{"formula": "dirubidium tetrathiomolybdate (100)", "sg": "No. 62", "case": "outermost layer RbS2, subsurface S, half a plane of Mo and Rb", "xc": "r2SCAN+rVV10", "surface energy [J/m²]": 0.34}